Simulation summary

When trigonal AlGa5As6 in P3m1 is calculated with r²SCAN, the unit cell volume is 273.4 Å³ and the number of atoms in the cell is 12.
We ran r²SCAN on EuSbO4 in P21/c and found that its unit cell volume is 152.9 Å³, its number of formula units Z is 2 and its volume per atom is 12.74 Å³.
We ran r²SCAN on orthorhombic AgMoO6As in P212121 and found that its conventional cell volume (Z = 4) is 492.8 Å³.
When monoclinic ScYNa2Te4 in P2/m is calculated with PET-OMat-S (machine-learned potential), the unit cell volume (8 atoms) is 246.4 Å³.